First-principles data

Within AM05, Mn2ZnCoGe2 (P-6m2) is found to have a unit cell volume of 75.49 Å³ and a number of formula units Z of 1.